DFT results

crystal  space group  method  result
orthorhombic Ba₂BiAlSe₅  Cmc2₁, #36  r²SCAN+rVV10 and r²SCAN  αe 2.03; polaron binding energy E_pol (electron) 39 meV; electron polaron effective mass 0.74 m₀; Fröhlich coupling constant α for holes 2.61; hole polaron binding energy 51 meV; hole-polaron mass m_pol 1.6 m₀
BaBi2B4O10  P21/c  r²SCAN  αe 3.72; polaron binding energy E_pol (electron) 217 meV; electron polaron effective mass 3.3 m₀; effective longitudinal optical phonon frequency 55 meV
rhombohedral Sc₆TeO₁₂  R3̄, #148  r²SCAN  αe 3.78; polaron binding energy E_pol (electron) 311 meV; effective longitudinal optical phonon frequency 78 meV
half-Heusler HfPtSn  -  r²SCAN  αe 0.317; polaron binding energy E_pol (electron) 7.2 meV; electron polaron effective mass 0.80 m₀; Fröhlich coupling constant α for holes 0.314; hole polaron binding energy 7.2 meV; hole-polaron mass m_pol 0.75 m₀
trigonal InSiSe₃  P3̄1m, #162  r²SCAN+rVV10 and r²SCAN  αe 0.488; polaron binding energy E_pol (electron) 11 meV; electron polaron effective mass 0.16 m₀; Fröhlich coupling constant α for holes 1.47; hole polaron binding energy 34 meV; hole-polaron mass m_pol 1.4 m₀
rhombohedral Ba₉Sc₂Si₆O₂₄  R3̄, #148  r²SCAN  αe 5.00; polaron binding energy E_pol (electron) 266 meV; effective longitudinal optical phonon frequency 49 meV
hexagonal Ba₄OI₆  P6₃mc, #186  r²SCAN+rVV10 and r²SCAN  αe 4.13; polaron binding energy E_pol (electron) 85 meV; Fröhlich coupling constant α for holes 7.52; effective longitudinal optical phonon frequency 19 meV
spinel MgCo₂O₄  -  r²SCAN+U  αe 1.00; polaron binding energy E_pol (electron) 81 meV; electron polaron effective mass 1.3 m₀; Fröhlich coupling constant α for holes 2.58; effective longitudinal optical phonon frequency 79 meV
WSeS  P-3m1  r²SCAN+rVV10 and r²SCAN  αe 0.012; polaron binding energy E_pol (electron) 0.34 meV; electron polaron effective mass 0.54 m₀; Fröhlich coupling constant α for holes 0.014; hole polaron binding energy 0.42 meV; hole-polaron mass m_pol 0.78 m₀
Sm3CuSiS7  P63  r²SCAN  αe 1.43; polaron binding energy E_pol (electron) 46 meV; electron polaron effective mass 0.97 m₀; Fröhlich coupling constant α for holes 2.00; hole polaron binding energy 64 meV; hole-polaron mass m_pol 1.9 m₀
Zn(H2PO2)2  Pmma  r²SCAN+rVV10 and r²SCAN  αe 2.50; polaron binding energy E_pol (electron) 129 meV; electron polaron effective mass 1.1 m₀; Fröhlich coupling constant α for holes 5.13; hole polaron binding energy 273 meV; hole-polaron mass m_pol 12 m₀
cubic Sr₆SnO₈  Fm3̄m, #225  r²SCAN  αe 2.10; polaron binding energy E_pol (electron) 127 meV; electron polaron effective mass 0.60 m₀; Fröhlich coupling constant α for holes 4.58; hole polaron binding energy 287 meV
ABW-type RbAlSiO₄  -  r²SCAN  αe 4.10; polaron binding energy E_pol (electron) 167 meV; electron polaron effective mass 1.2 m₀; Fröhlich coupling constant α for holes 11.8; effective longitudinal optical phonon frequency 38 meV
monoclinic La₃AuO₆  P2/m, #10  r²SCAN  αe 3.22; polaron binding energy E_pol (electron) 174 meV; electron polaron effective mass 3.0 m₀; effective longitudinal optical phonon frequency 52 meV
triclinic C₅H₅N₂NaO₄  P1̄, #2  r²SCAN+rVV10 and r²SCAN  αe 9.24; Fröhlich coupling constant α for holes 5.64; effective longitudinal optical phonon frequency 41 meV
Na2Y2B2TeO10  P21/c  r²SCAN  αe 2.77; polaron binding energy E_pol (electron) 181 meV; electron polaron effective mass 1.3 m₀; effective longitudinal optical phonon frequency 63 meV
monoclinic Ba₂BiTaO₆  -  r²SCAN  αe 1.99; polaron binding energy E_pol (electron) 139 meV; electron polaron effective mass 0.80 m₀; effective longitudinal optical phonon frequency 68 meV
tetragonal RbPb₂Br₅  I4/mcm, #140  r²SCAN+rVV10 and r²SCAN  αe 4.31; polaron binding energy E_pol (electron) 67 meV; Fröhlich coupling constant α for holes 6.74; effective longitudinal optical phonon frequency 15 meV
orthorhombic ZnTeO₄  Pbcn, #60  r²SCAN  αe 1.45; polaron binding energy E_pol (electron) 92 meV; electron polaron effective mass 0.49 m₀; Fröhlich coupling constant α for holes 3.25; hole polaron binding energy 208 meV; effective longitudinal optical phonon frequency 63 meV
monoclinic Mg₂O(SO₄)  C2/m, #12  r²SCAN  αe 5.17; polaron binding energy E_pol (electron) 218 meV; electron polaron effective mass 2.2 m₀; Fröhlich coupling constant α for holes 19.7; effective longitudinal optical phonon frequency 39 meV
vacancy-ordered double perovskite Cs₂SnCl₆  -  r²SCAN+rVV10 and r²SCAN  αe 2.98; polaron binding energy E_pol (electron) 63 meV; electron polaron effective mass 1.0 m₀; Fröhlich coupling constant α for holes 6.24; effective longitudinal optical phonon frequency 20 meV
tetragonal HfTi₂Ni₄Sb₄  I4̄2m, #121  r²SCAN  αe 0.267; polaron binding energy E_pol (electron) 8.5 meV; effective longitudinal optical phonon frequency 32 meV
Ba2TiS4  Pnma  r²SCAN+rVV10 and r²SCAN  αe 3.14; polaron binding energy E_pol (electron) 73 meV; electron polaron effective mass 1.9 m₀; Fröhlich coupling constant α for holes 3.38; hole polaron binding energy 80 meV; hole-polaron mass m_pol 2.6 m₀
cubic Ba₂HfZrO₆  Fm3̄m, #225  r²SCAN  αe 2.26; polaron binding energy E_pol (electron) 160 meV; electron polaron effective mass 0.89 m₀; Fröhlich coupling constant α for holes 4.06; hole polaron binding energy 294 meV; hole-polaron mass m_pol 5.6 m₀